First-principles data

crystal & symmetry & system & method & result \\
\hline
tetragonal Cu$_2$PtPd$_6$ & P4$_2$/mnm, no. 136 & - & r2SCAN & states at Fermi level with spin-orbit coupling 1.06 per eV per atom \\
tetragonal silver metaborate (AgBO$_2$) & I$\bar{4}$2d, no. 122 & - & r2SCAN & electron Frohlich coupling 1.39; electron polaron binding 116 meV; electron polaron mass 0.62 m_e; mean longitudinal polar phonon 82 meV \\
trigonal CeLaCs$_2$S$_4$ & P$\bar{3}$m1, no. 164 & - & r2SCAN+rVV10 & hole mass (in the ab plane) 27 m_e \\
orthorhombic ZnCo$_2$Mn & Imm2, no. 44 & - & r2SCAN & field gradient Vzz (Mn) 2.46 ×10²¹ V/m²; field gradient's asymmetry (Mn) 0.00; quadrupole coupling size (Mn) 19.7 MHz; highest NQR line (Mn) 5.90 MHz; field gradient Vzz (Zn) 2.95 ×10²¹ V/m²; field gradient's asymmetry (Zn) 0.22 \\
tetragonal ZnCu$_2$O$_4$ & I4$_1$/amd, no. 141 & at a temperature of 300 K & r2SCAN & lattice thermal conductivity (a) 32 W/(m K); lattice thermal conductivity (b) 32 W/(m K); lattice thermal conductivity (c) 6.9 W/(m K) \\
DyIr2Si2 & I4/mmm, no. 139 & - & r2SCAN & superconducting temperature at other mu star without 4f moments (0.10) 0.33 K; superconducting temperature at other mu star without 4f moments (0.16) 0.00 K \\
KZr2CO2 & P-3m1 & - & r2SCAN & density 5.29 g/cm³; energy above competing phases 19 meV/atom; cohesive energy 6.47 eV/atom; states at Fermi level 0.16 per eV per atom \\
SmPd2Ge2 & I4/mmm, no. 139 & (103) face, Pd termination above Ge & r2SCAN & outer atoms move out from slab middle (Pd) -0.39 Å \\